First-principles data

With r2SCAN+rVV10, we obtain for Li2Mg3(CN2)3(N3)2 in #12 an E_f of -0.55 eV per atom.

With r2SCAN+D3(BJ), we obtain for rock-salt SrTe an E_f of -2.06 eV per atom.

Calculations on CdP2O6 in #98 with PBE yield an E_f of -1.91 eV per atom.

Calculations on B2NAs in #115 with PBE+D3(BJ) yield an E_f of 0.04 eV per atom.

Calculations on CdZnS2 in #160 with r2SCAN (remark: doubtful: it includes the strain energy of another functional's geometry) yield an E_f of -0.85 eV per atom.

Calculations on NaPrTc2O6 in #155 with r2SCAN yield an E_f of -2.27 eV per atom.

With r2SCAN+rVV10, we obtain for MnCl in P-3m1 an E_f of -0.99 eV per atom.

With r2SCAN, we obtain for MgMoO4·H2O in #2 an E_f of -2.02 eV per atom.

With r2SCAN, we obtain for CsSrI3 in Cmcm an E_f of -1.92 eV per atom.

With r2SCAN, we obtain for SrAu2Si2 in #139 an E_f of -0.52 eV per atom.

Calculations on KCuPtS3 in Cmcm with r2SCAN yield an E_f of -0.60 eV per atom.

Calculations on rock-salt ScBi with PET-OMAD-S (machine-learned potential) yield an E_f of -0.74 eV per atom.

With r2SCAN+U, we obtain for Ni4FeO5 in C2/m an E_f of -1.27 eV per atom.

Calculations on InGaSc3AlN6 in #8 with PBEsol yield an E_f of -1.19 eV per atom.

Calculations on TaNb in #221 with r2SCAN yield an E_f of 0.01 eV per atom.

Calculations on Rb2AgAsCl6 in #87 with r2SCAN+rVV10 yield an E_f of -1.45 eV per atom.

With r2SCAN, we obtain for K2Sr8O9 in #166 an E_f of -2.66 eV per atom.

With r2SCAN, we obtain for K2PH2 in #44 an E_f of -0.34 eV per atom.

Calculations on VFe4Al8 in #139 with r2SCAN yield an E_f of -0.26 eV per atom.

Experimentally, Pb3V2O8 (P21/c) has a formation enthalpy of -2374 kJ/mol (298 K). Calculations on α-Pb3V2O8 in #5 with r2SCAN yield an E_f of -2.08 eV per atom.

Calculations on FeV2Se4 in #119 with r2SCAN+rVV10 yield an E_f of -0.77 eV per atom.

Experimentally, NaBF4 (Cmcm) has a formation enthalpy of -3.1844 eV/atom (298 K). Calculations on NaBF4 in F-43m with PBE yield an E_f of -2.92 eV per atom.

With r2SCAN, we obtain for PdCrTe2 in #164 an E_f of -0.34 eV per atom.

Calculations on La2I3Br3 in P-6 with r2SCAN+rVV10 yield an E_f of -2.03 eV per atom.